BiRhSm (Pnma) by r2SCAN (remark: 4f moments left out) → net moment 0.00 μB/atom
IrFeCaGe2 (F222), ordered I-4m2 structure by PBEsol (remark: doubtful: it relaxed to a cell whose proportions differ from the given one's by over 8%) → net moment 0.16 μB/atom
Ir3Fe2Ti (P-3m1) by r2SCAN → net moment 0.44 μB/atom
CrPo2 (Pnnm) by r2SCAN+rVV10 → net moment 0.00 μB/atom
GaGdI (P-3m1) by r2SCAN+rVV10 → net moment 0.00 μB/atom
AlCo2Sc3 (P4/mmm) by r2SCAN → net moment 0.00 μB/atom
MoPd6In (P4/mmm) by r2SCAN → net moment 0.00 μB/atom
Pt9Cr2Ti (P4/mmm) by optPBE-vdW → net moment 0.46 μB/atom
RhMn2Te6 (P-31m) by r2SCAN+rVV10 → net moment 0.00 μB/atom
Mn4Ir3PtSn4 (P-43m), spins parallel by BLYP → net moment 1.12 μB/atom
MgCuAs (F-43m) by r2SCAN → net moment 0.00 μB/atom
FeNaCsO3 (Cmcm) by r2SCAN+U → net moment 0.00 μB/atom